With r2SCAN meta-GGA, we obtain for triclinic CuMg$_{2}$(AsO$_{4}$)$_{2}$ in P$\bar{1}$ a formation energy from the elements of -1.9 eV/atom.
With r2SCAN meta-GGA, we obtain for RbNd2CuS4 in Cmcm (remark: 4f levels left out) an E$_{hull}$ of 0.0 meV atom⁻¹ and a density of 4.64 g/cc.
With r²SCAN+rVV10, we obtain for monoclinic Cs$_{2}$ReBr$_{4}$Cl$_{2}$ in C2/m an E$_{hull}$ of 35 meV atom⁻¹, a cohesive energy of 3.40 eV/atom, a density of 4.87 g/cc and a formation energy with SOC of -1.380 eV/atom.
With r2SCAN meta-GGA, we obtain for orthorhombic CaPtAl in Pnma an ε$_{2}$^inter(0.5 eV) of 67, an ε$_{2}$^inter(0.75 eV) of 44, an ε$_{2}$^inter(1 eV) of 35, an ε$_{2}$^inter(1.25 eV) of 25, an ε$_{2}$^inter(1.5 eV) of 19 and an ε$_{2}$^inter(2 eV) of 12.